Computed values

crystal	symmetry	theory	result	experimental value
barium cobalt fluoride Ba2CoF6	I4/mmm	r2SCAN+U	maximum sphere-projected spin moment 2.59 Bohr magnetons	-
sodium lithium uranium oxide Na2LiUO4	I4/mmm	r2SCAN+U	maximum sphere-projected spin moment 0.84 Bohr magnetons	-
titanium iridium telluride Ti3IrTe6	R-3	r2SCAN	maximum sphere-projected spin moment 0.56 Bohr magnetons	-
Zr-Fe-Au compound Zr5Fe2Au	I4/mcm	r2SCAN	maximum sphere-projected spin moment 2.08 Bohr magnetons; energy change from the most favourable altermagnetic order to the most favourable competing order -9.9 meV per magnetic atom	-
Li2PbNpSe4	P2/m	r2SCAN	maximum sphere-projected spin moment 3.08 Bohr magnetons	-
LiFeSiO4	Pc	r2SCAN+U	maximum sphere-projected spin moment 3.82 Bohr magnetons; energy change from the most favourable altermagnetic order to the most favourable competing order -5.8 meV per magnetic atom	-
Y-Mg-Co compound Y4Mg5Co2	P2/m	r2SCAN	maximum sphere-projected spin moment 1.32 Bohr magnetons	-
Sc-Fe-Al compound Sc2FeAl8	P4/mmm	r2SCAN	maximum sphere-projected spin moment 1.52 Bohr magnetons	-
CsNiP3O9	R3	r2SCAN+U	maximum sphere-projected spin moment 1.76 Bohr magnetons	-
barium neptunium vanadium oxide Ba2NpVO6	C2/m	r2SCAN+U	maximum sphere-projected spin moment 1.79 Bohr magnetons	-
Na2Fe(SO4)2·2H2O	P21/c	r2SCAN+U	maximum sphere-projected spin moment 3.50 Bohr magnetons; energy change from the most favourable altermagnetic order to the most favourable competing order -2.1 meV per magnetic atom	-
EuMnOSe	Cmc21	r2SCAN	maximum sphere-projected spin moment 6.65 Bohr magnetons; energy change from the most favourable altermagnetic order to the most favourable competing order -18 meV per magnetic atom	-
Ni-Cu compound Ni5Cu	P-6m2	r2SCAN	maximum sphere-projected spin moment 0.81 Bohr magnetons	-
Cu5Mn2O10	P-1	r2SCAN+U	maximum sphere-projected spin moment 1.50 Bohr magnetons	-
sodium palladium indium oxide Na4PdIn3O8	C2/m	r2SCAN	maximum sphere-projected spin moment 0.53 Bohr magnetons	-
BiCrSe2	R-3m	r2SCAN+rVV10	maximum sphere-projected spin moment 2.85 Bohr magnetons	-
Nb-Cr-Ir compound NbCrIr6	P-6m2	r2SCAN	maximum sphere-projected spin moment 2.24 Bohr magnetons	-
Ti-Nb-Ni compound Ti4NbNi	P4/mmm	r2SCAN	maximum sphere-projected spin moment 0.24 Bohr magnetons	-
Ca2MnSbO6	P21/m	r2SCAN+U	maximum sphere-projected spin moment 3.40 Bohr magnetons; energy change from the most favourable altermagnetic order to the most favourable competing order -6.7 meV per magnetic atom	-
BaLaNiS3	Cmcm	r2SCAN+rVV10	maximum sphere-projected spin moment 0.85 Bohr magnetons	-
rubidium rhodium neptunium sulfide Rb2Rh2NpS6	C2/m	r2SCAN	maximum sphere-projected spin moment 2.89 Bohr magnetons	-
CoCl2 (cobalt chloride)	I-43m	r2SCAN+U+rVV10	maximum sphere-projected spin moment 2.57 Bohr magnetons; energy change from the most favourable altermagnetic order to the most favourable competing order -8.4 meV per magnetic atom	CoCl2 (rhombohedral, R-3m): ordered moment 3.1 μB (for Co, neutron diffraction)
Cr-Rh-Al compound CrRh4Al3	Pmmm	r2SCAN	maximum sphere-projected spin moment 3.06 Bohr magnetons	-
titanium vanadium phosphide TiVP2	P-3m1	r2SCAN	maximum sphere-projected spin moment 1.42 Bohr magnetons	-
cobalt manganese titanium oxide Co3Mn3Ti2O16	Cm	r2SCAN+U	maximum sphere-projected spin moment 2.61 Bohr magnetons	-
Heusler GdCu2In	-	r2SCAN	maximum sphere-projected spin moment 7.08 Bohr magnetons	-
MnSc2ZrS6	R3	r2SCAN	maximum sphere-projected spin moment 4.29 Bohr magnetons	-
cesium rubidium iron iodide CsRbFeI4	P-1	r2SCAN+U+rVV10	maximum sphere-projected spin moment 3.57 Bohr magnetons	-
Na2Mn(SeO4)2·2H2O	P21/c	r2SCAN+U	maximum sphere-projected spin moment 4.27 Bohr magnetons; energy change from the most favourable altermagnetic order to the most favourable competing order -3.3 meV per magnetic atom	-
Hf2CoZn	P4/mmm	r2SCAN	maximum sphere-projected spin moment 1.55 Bohr magnetons	-
Sc-Mn-Cu compound Sc2MnCu3	P63/mmc	r2SCAN	maximum sphere-projected spin moment 3.55 Bohr magnetons; energy change from the most favourable altermagnetic order to the most favourable competing order -109 meV per magnetic atom	-
SrV(AsO4)2	C2/m	r2SCAN+U	maximum sphere-projected spin moment 0.80 Bohr magnetons	-